First-principles data

Q: What does PBEsol+DMFT give for RuPt6Ag3 in P3m1?
A: The coefficient of the T-linear term in the electronic heat capacity is 25.95 mJ/(mol K²).

Q: What does PBEsol+DMFT give for Pd4Au5 in I4/mmm?
A: The coefficient of the T-linear term in the electronic heat capacity is 6.066 mJ/(mol K²).

Q: What does PBEsol+DMFT give for Ta3NbFe4Co4Ga4 in P-43m?
A: The coefficient of the T-linear term in the electronic heat capacity is 94.38 mJ/(mol K²).

Task: estimate the PBEsol+DMFT result for Ruddlesden–Popper Sr3V2O7 (at 3 GPa).
Answer: coefficient of the T-linear term in the electronic heat capacity 17.57 mJ/(mol K²)

Q: What does PBEsol+DMFT give for Cu6ZnO8 in Fm-3m?
A: The coefficient of the T-linear term in the electronic heat capacity is 49.44 mJ/(mol K²).

Q: What does PBEsol+DMFT give for HfTi6Sn4 in R-3m?
A: The coefficient of the T-linear term in the electronic heat capacity is 37.66 mJ/(mol K²).

Q: What does PBEsol+DMFT give for SnTi2O in Cmmm?
A: The coefficient of the T-linear term in the electronic heat capacity is 4.204 mJ/(mol K²).

Q: What does PBEsol+DMFT give for Co2NiPt7Cu6 in P1?
A: The coefficient of the T-linear term in the electronic heat capacity is 130.58 mJ/(mol K²).

Task: estimate the PBEsol+DMFT result for the TaCo3 (100) surface in I4/mmm (5.4 Å film).
Answer: coefficient of the T-linear term in the electronic heat capacity 45.48 mJ/(mol K²)

Q: What does PBEsol+DMFT give for HfTiGe2Si2 in C2?
A: The coefficient of the T-linear term in the electronic heat capacity is 5.250 mJ/(mol K²).

Q: What does PBEsol+DMFT give for Zr7Cr in Cmmm (on the lattice of Ta7Cr)?
A: The coefficient of the T-linear term in the electronic heat capacity is 24.248 mJ/(mol K²).

Q: What does PBEsol+DMFT give for CrB-type VB (-2.4% uniaxial strain along [010])?
A: The coefficient of the T-linear term in the electronic heat capacity is 1.706 mJ/(mol K²).

Task: estimate the PBEsol+DMFT result for BaRhIrSi2 in I-4m2.
Answer: coefficient of the T-linear term in the electronic heat capacity 2.790 mJ/(mol K²)

Task: estimate the PBEsol+DMFT result for LaFeCN in P4/nmm (at 5 GPa).
Answer: coefficient of the T-linear term in the electronic heat capacity 4.504 mJ/(mol K²)

Q: What does PBEsol+DMFT give for Pt7Ni2 in P-31m?
A: The coefficient of the T-linear term in the electronic heat capacity is 60.372 mJ/(mol K²).

Q: What does PBEsol+DMFT give for TaNi3 in Pm-3m (on the lattice of TaRh3)?
A: The coefficient of the T-linear term in the electronic heat capacity is 43.64 mJ/(mol K²).

Q: What does PBEsol+DMFT give for VPt5 in Cmmm?
A: The coefficient of the T-linear term in the electronic heat capacity is 28.242 mJ/(mol K²).

Task: estimate the PBEsol+DMFT result for the TiVN (11-20) surface in P3m1 (7.2 Å film).
Answer: coefficient of the T-linear term in the electronic heat capacity 12.924 mJ/(mol K²)

Task: estimate the PBEsol+DMFT result for the RhCo2Ni (100) surface in I4/mmm (3.6 Å film).
Answer: coefficient of the T-linear term in the electronic heat capacity 150.52 mJ/(mol K²)

Q: What does PBEsol+DMFT give for CoSn2 in I4/mcm?
A: The coefficient of the T-linear term in the electronic heat capacity is 4.686 mJ/(mol K²).

Task: estimate the PBEsol+DMFT result for Zr2RhP in Amm2.
Answer: coefficient of the T-linear term in the electronic heat capacity 7.316 mJ/(mol K²)

Q: What does PBEsol+DMFT give for IrNi5 in Cmmm?
A: The coefficient of the T-linear term in the electronic heat capacity is 40.332 mJ/(mol K²).

As measured, FeSi (cubic, P213) has a Sommerfeld coefficient of 5.1 mJ/(mol K²) (linear term below 0.1 K, from defect-induced carriers).
Q: What does PBEsol+DMFT give for B2 FeSi (+0.5% biaxial strain in the (111) plane)?
A: The coefficient of the T-linear term in the electronic heat capacity is 1.932 mJ/(mol K²).

Q: What does PBEsol+DMFT give for Nb6IrCo in I4/mmm?
A: The coefficient of the T-linear term in the electronic heat capacity is 23.112 mJ/(mol K²).

Task: estimate the PBEsol+DMFT result for Hf2Mn4Al3 in P-3m1.
Answer: coefficient of the T-linear term in the electronic heat capacity 84.420 mJ/(mol K²)

Q: What does PBEsol+DMFT give for Ti4InN2S in P-6m2 (-2.4% biaxial strain in the (11-20) plane)?
A: The coefficient of the T-linear term in the electronic heat capacity is 12.016 mJ/(mol K²).

Task: estimate the PBEsol+DMFT result for the Ti2WAl (110) surface in P4/mmm (4.6 Å film).
Answer: coefficient of the T-linear term in the electronic heat capacity 13.192 mJ/(mol K²)

Q: What does PBEsol+DMFT give for B2 TiCo?
A: The coefficient of the T-linear term in the electronic heat capacity is 10.742 mJ/(mol K²).

Q: What does PBEsol+DMFT give for Mg2TiPb in C2/m?
A: The coefficient of the T-linear term in the electronic heat capacity is 11.464 mJ/(mol K²).

Q: What does PBEsol+DMFT give for the V4SnC2Se (11-20) surface in P-6m2 (4.6 Å film)?
A: The coefficient of the T-linear term in the electronic heat capacity is 14.288 mJ/(mol K²).

Q: What does PBEsol+DMFT give for Ni2Ag3Cu2 in C2/m?
A: The coefficient of the T-linear term in the electronic heat capacity is 12.663 mJ/(mol K²).

Task: estimate the PBEsol+DMFT result for VTi2Se4Te2 in C2/m.
Answer: coefficient of the T-linear term in the electronic heat capacity 41.589 mJ/(mol K²)